DFT results

Al2SSe2 [C2/m, #12]; r²SCAN+D3(BJ); unit-cell volume (20 atoms) 450.3 Å³
Mg2AuGa3 [P3m1, #156]; r2SCAN meta-GGA; unit-cell volume 111.4 Å³; number of formula units Z 1
LiNbTe2 [P63/mmc, #194]; PET-OMat-S (machine-learned potential); conventional cell volume 185.6 Å³; number of formula units Z 2
CsLaS2 [R-3m, #166]; PET-OMat-S (machine-learned potential); volume of the unit cell (hexagonal axes, 12 atoms) 397.0 Å³
VPt2Ag [P4/mmm, #123]; DFT-LDA; volume of the unit cell 57.49 Å³; number of formula units Z 1; volume per atom 14.37 Å³
CsHgBrI2 [P21/m, #11]; SevenNet-0 (machine-learned potential) (remark: doubtful: it relaxed to a cell whose proportions differ from the given one's by over 8%); cell volume 529.4 Å³; number of formula units Z 2; volume per atom 52.94 Å³
Zr2VAg [P4/mmm, #123]; MACE-MPA-0 (machine-learned potential); volume of the conventional unit cell 77.55 Å³; number of atoms in the cell 4
In3Au5O4 [C2/m, #12]; DFT (PBE); conventional cell volume 481.0 Å³; number of atoms in the cell 24
Lu5Zr2TiN8 [P-3m1, #164]; r2SCAN meta-GGA; unit-cell volume 201.3 Å³; number of atoms in the cell 16
ZnHgTe2 [P4/mmm, #123]; PET-OMat-S (machine-learned potential); conventional cell volume 107.7 Å³; number of atoms in the cell 4
Ca4MnHgO6 [C2/m, #12]; r²SCAN+rVV10; cell volume (Z = 2) 316.5 Å³
V2OS3 [Pm]; r²SCAN+rVV10; unit cell volume (Z = 10) 932.4 Å³
MnZn3P2O9 [C2/m, #12]; PBE+U; volume of the unit cell 711.6 Å³; number of formula units Z 4
Ga3Al5As8 [P1]; DFT (PBEsol); conventional cell volume 365.5 Å³; number of formula units Z 1
CuGaS2 [P3m1, #156]; MACE-MPA-0 (machine-learned potential); volume of the conventional unit cell 77.36 Å³; number of atoms in the cell 4; volume per atom 19.34 Å³
tetragonal PbTiO3; PET-OMat-S (machine-learned potential); unit cell volume (Z = 1) 70.17 Å³